- VZnGa [P4/nmm, No. 129]: DFT (r2SCAN) energy above the convex hull 107 meV per atom, cohesive energy (E_coh) 3.11 eV per atom, N(EF) 0.44 per eV per atom, γ_band 3.09 mJ/(mol K²), ρ_calc 7.03 g/cm^3